Computed values

Q: What does r2SCAN+U give for Cs2LiMo3F12 [R-3m, no. 166]?
A: The EFG Vzz (Cs) is 2.45 ×10²¹ V/m², the cesium electric field gradient (EFG) asymmetry parameter is 0.00, the absolute value of the nuclear quadrupole coupling constant of cesium is 0.203 MHz, the highest Cs NQR frequency is 0.043 MHz, the EFG Vzz (Li) is 0.027 ×10²¹ V/m² and the lithium electric field gradient (EFG) asymmetry parameter is 0.00.

Task: estimate the r2SCAN meta-GGA result for ordered In0.2Ga0.4Al0.4 [C2/m, no. 12].
Answer: EFG Vzz (In) -7.76 ×10²¹ V/m², indium electric field gradient (EFG) asymmetry parameter 0.85, absolute value of the nuclear quadrupole coupling constant of indium 145 MHz, highest In NQR frequency 22.7 MHz, EFG Vzz (Ga) -4.22 ×10²¹ V/m² and gallium electric field gradient (EFG) asymmetry parameter 0.59

Task: estimate the r2SCAN+U result for NiPt2O2(AsO4) [C2/c].
Answer: EFG Vzz (Ni) 3.95 ×10²¹ V/m², nickel electric field gradient (EFG) asymmetry parameter 0.06, absolute value of the nuclear quadrupole coupling constant of nickel 15.5 MHz, highest Ni NQR frequency 7.75 MHz, EFG Vzz (As) -18.3 ×10²¹ V/m² and arsenic electric field gradient (EFG) asymmetry parameter 0.38

Task: estimate the r2SCAN+U result for Sr2InPuO6 [P21/c].
Answer: EFG Vzz (Sr) -4.99 ×10²¹ V/m², strontium electric field gradient (EFG) asymmetry parameter 0.22, absolute value of the nuclear quadrupole coupling constant of strontium 36.8 MHz, highest Sr NQR frequency 6.10 MHz, EFG Vzz (In) -1.21 ×10²¹ V/m² and indium electric field gradient (EFG) asymmetry parameter 0.99

Task: estimate the r2SCAN meta-GGA result for VRuRhGa [P4mm, no. 99].
Answer: EFG Vzz (V) 2.66 ×10²¹ V/m², vanadium electric field gradient (EFG) asymmetry parameter 0.00, absolute value of the nuclear quadrupole coupling constant of vanadium 3.35 MHz, highest V NQR frequency 0.717 MHz, EFG Vzz (Ru) -1.70 ×10²¹ V/m² and ruthenium electric field gradient (EFG) asymmetry parameter 0.00

Task: estimate the r2SCAN meta-GGA result for Hf3Ti2Al [Cmmm, no. 65].
Answer: EFG Vzz (Ti) -0.98 ×10²¹ V/m², titanium electric field gradient (EFG) asymmetry parameter 0.44, absolute value of the nuclear quadrupole coupling constant of titanium 5.84 MHz, highest Ti NQR frequency 1.23 MHz, EFG Vzz (Al) -0.51 ×10²¹ V/m² and aluminum electric field gradient (EFG) asymmetry parameter 0.72

Q: What does r2SCAN meta-GGA give for Mg2RhAu [P4/mmm, no. 123]?
A: The EFG Vzz (Mg) is 0.39 ×10²¹ V/m², the magnesium electric field gradient (EFG) asymmetry parameter is 0.00, the absolute value of the nuclear quadrupole coupling constant of magnesium is 1.90 MHz, the highest Mg NQR frequency is 0.569 MHz, the EFG Vzz (Rh) is 1.46 ×10²¹ V/m² and the rhodium electric field gradient (EFG) asymmetry parameter is 0.00.

Q: What does r2SCAN meta-GGA give for TlY(CO3)2 [C2/c, no. 15]?
A: The EFG Vzz (Tl) is -4.84 ×10²¹ V/m², the thallium electric field gradient (EFG) asymmetry parameter is 0.87, the EFG Vzz (Y) is -5.52 ×10²¹ V/m², the yttrium electric field gradient (EFG) asymmetry parameter is 0.69, the EFG Vzz (C) is 2.84 ×10²¹ V/m² and the carbon electric field gradient (EFG) asymmetry parameter is 0.21.

Q: What does r2SCAN meta-GGA give for NdPuN2I [P21/m, no. 11]?
A: The EFG Vzz (I) is -8.47 ×10²¹ V/m², the iodine electric field gradient (EFG) asymmetry parameter is 0.35, the absolute value of the nuclear quadrupole coupling constant of iodine is 141 MHz and the highest I NQR frequency is 41.3 MHz.

Q: What does r2SCAN meta-GGA give for FeCoPt6 [P4/mmm, no. 123]?
A: The EFG Vzz (Fe) is 1.97 ×10²¹ V/m², the iron electric field gradient (EFG) asymmetry parameter is 0.21, the EFG Vzz (Co) is -2.11 ×10²¹ V/m², the absolute value of the nuclear quadrupole coupling constant of cobalt is 21.5 MHz and the highest Co NQR frequency is 4.38 MHz.

Q: What does r2SCAN meta-GGA give for Mg2ScPaS6 [R3]?
A: The EFG Vzz (Sc) is 0.097 ×10²¹ V/m², the scandium electric field gradient (EFG) asymmetry parameter is 0.00, the absolute value of the nuclear quadrupole coupling constant of scandium is 0.514 MHz, the highest Sc NQR frequency is 0.110 MHz, the EFG Vzz (Pa) is -3.84 ×10²¹ V/m² and the protactinium electric field gradient (EFG) asymmetry parameter is 0.00.

Q: What does r2SCAN meta-GGA give for EuRhSi3 [I4mm, no. 107]?
A: The EFG Vzz (Eu) is 3.86 ×10²¹ V/m², the europium electric field gradient (EFG) asymmetry parameter is 0.00, the absolute value of the nuclear quadrupole coupling constant of europium is 84.3 MHz, the highest Eu NQR frequency is 25.3 MHz, the EFG Vzz (Rh) is -3.08 ×10²¹ V/m² and the rhodium electric field gradient (EFG) asymmetry parameter is 0.00.